Simulation summary

At the AM05 level, V₃Nb₃Ge₂Si (space group P-62m) (non-spin-polarized) (remark: doubtful: it includes the strain energy of another functional's geometry) shows a total energy referenced to the ferromagnetically initialised calculation of -8.71 meV per V atom.